crystal, symmetry, method, result
tetragonal InNbTa, "I4mm, #107", PET-OMat-S (machine-learned potential), unit-cell volume (Z = 2) 116.8 Å³
In4AlBAs6, C222, PBE, unit-cell volume (24 atoms) 606.8 Å³
TiSeHI, Cm, r2SCAN+D3(BJ), unit-cell volume 147.7 Å³; number of atoms in the cell 8; volume per atom 18.46 Å³
AuCd-type PtMo, -, SevenNet-0 (machine-learned potential), unit-cell volume (Z = 2) 61.93 Å³
triclinic KB2PO6, "P1, #1", r2SCAN, unit-cell volume (10 atoms) 103.9 Å³
rhombohedral LaHCl2, "R3m, #160", rVV10, unit-cell volume (hexagonal axes) 273.0 Å³; number of formula units Z 3
monoclinic Hg4ZnMgS2Se4, "Cm, #8", PBEsol, unit-cell volume 624.2 Å³; number of formula units Z 2
tetragonal Ag2CaS2, "I4_1/amd, #141", r2SCAN, unit-cell volume (Z = 4) 431.8 Å³
Si4Ge3Sn, P3m1, MACE-MPA-0 (machine-learned potential), unit-cell volume 186.6 Å³; number of atoms in the cell 8; volume per atom 23.33 Å³
purple gold (AuAl2), -, PBE, unit-cell volume (12 atoms) 222.3 Å³
monoclinic In2P3, "C2/m, #12", PBEsol, unit-cell volume (Z = 4) 452.0 Å³; volume per atom 22.60 Å³
trigonal Al2InAs2P, "P3m1, #156", r2SCAN, unit-cell volume (Z = 1) 142.8 Å³
trigonal Pd2LaMgGe2, "P-3m1, #164", SevenNet-l3i5 (machine-learned potential), unit-cell volume (6 atoms) 117.9 Å³
orthorhombic Sn2Rh2CaSr, "Imma, #74", HSE06, unit-cell volume 588.6 Å³; number of formula units Z 4; volume per atom 24.52 Å³
orthorhombic BiCa4Te2Br, "Cccm, #66", r2SCAN, unit-cell volume 1036 Å³; number of formula units Z 4; volume per atom 32.37 Å³
orthorhombic Fe2Ti4As3, "Amm2, #38", PBEsol, unit-cell volume (Z = 2) 251.0 Å³; volume per atom 13.95 Å³
beta-terbium, -, r2SCAN, unit-cell volume (2 atoms) 65.28 Å³
rhombohedral RbCsClI, "R3m, #160", LDA, unit-cell volume (hexagonal axes) 493.5 Å³; number of formula units Z 3; volume per atom 41.12 Å³
trigonal Y3PBi2, "P-3m1, #164", MS-PBEl, unit-cell volume (Z = 1) 170.0 Å³
orthorhombic ordered W0.5Mo0.5Te2, "Pmn2_1, #31", r2SCAN+D3(BJ), unit-cell volume (12 atoms) 311.5 Å³
orthorhombic Sc3Ga2InN6, "Amm2, #38", PBEsol, unit-cell volume 304.9 Å³; number of atoms in the cell 24
rhombohedral CdSiN2, "R3m, #160", PBE+D3, "unit-cell volume (hexagonal axes, 12 atoms) 148.3 Å³"
Mg2In, Pmmn, MACE-MPA-0 (machine-learned potential), unit-cell volume (Z = 2) 139.5 Å³; volume per atom 23.25 Å³
hexagonal AlBP2, "P-6m2, #187", vdW-DF-C09, unit-cell volume (Z = 1) 79.63 Å³